At the HSE level, orthorhombic barium scandium oxide (Ba2Sc2O5) (Ima2) shows a net magnetic moment per f.u. of 0.00 μB.
At the r2SCAN+rVV10 level, orthorhombic cesium rubidium bismuth hydride (Cs3RbBiH) (Cmc2_1) shows a magnetic moment per formula unit of 0.00 μB.
At the r²SCAN level, orthorhombic TaNiRhIr intermetallic (Pmmm) shows a total magnetic moment of 0.7 μB per formula unit.
According to r²SCAN, tetragonal copper nickel palladium oxide (CuNiPdO4) (P4_122) has a magnetic moment per formula unit of 1.00 μB.
At the HSE12 level, cubic Mn2CoCd intermetallic (F-43m) (remark: not the ground state) shows a total spin moment of 10.35 μB per formula unit.
According to r²SCAN, monoclinic titanium niobium aluminum telluride (Ti4NbAlTe2) (C2/m) has a magnetic moment of 0.00 μB per formula unit.
At the r2SCAN+rVV10 level, orthorhombic sodium aluminum arsenide (Na3AlAs2) (Ibam) shows a net moment per formula unit of 0.00 μB.
According to r2SCAN+U, rhombohedral manganese iron chromium oxide (Mn2FeCr3O8) (R-3m) has a total spin moment of 0.00 μB per formula unit.
At the LDA level, rhombohedral GeTe shows a total spin moment per formula unit of 0.00 μB.
At the r²SCAN level, orthorhombic titanium molybdenum boride (TiMo2B4) (Immm) shows a total magnetic moment of 0.00 μB/formula unit.
According to r²SCAN, CuAgP4 (Pc) has a total magnetic moment of 0.00 μB/formula unit.
According to r²SCAN, monoclinic Zn(OH)2·H2O (Cc) has a total spin moment per formula unit of 0.00 μB.